Calculated properties

Calculations on In₃ScS₆ in R3 with r2SCAN meta-GGA (remark: signs depend on the cell's orientation) yield a d11 of -1.6 pC/N, a d14 of 4.1 pC/N, a d15 of 1.6 pC/N, a d22 of 0.6 pC/N, a d31 of 1.1 pC/N and a d33 of -1.4 pC/N.